crystal & space group & functional & result \\
\hline
BaCa2AgF8 & P-1 & r2SCAN & conventional cell volume (Z = 1) 182.8 Å³; volume per atom 15.23 Å³ \\
V4Cr & R-3m & vdW-DF3-opt1 & unit cell volume (hexagonal axes, Z = 3) 188.5 Å³; volume per atom 12.57 Å³ \\
Li2CuS2 & I-4, #82 & vdW-DF2 & volume of the unit cell (20 atoms) 367.9 Å³ \\
Ta3Fe2SiC3 & P4/mmm & r2SCAN & conventional cell volume (Z = 1) 102.6 Å³; volume per atom 11.40 Å³ \\
Li7TaO6 & R3, #146 & r2SCAN & unit cell volume (hexagonal axes) 385.6 Å³; number of formula units Z 3 \\
MgInBr3 & Pnma, #62 & PET-OMAD-S (machine-learned potential) & volume of the unit cell (20 atoms) 553.9 Å³; volume per atom 27.69 Å³ \\
TiFeCoGe & F-43m, #216 & LDA & cell volume V 184.1 Å³; number of atoms in the cell 16 \\
Ir2Pt & P-3m1, #164 & LDA & conventional cell volume (3 atoms) 42.21 Å³ \\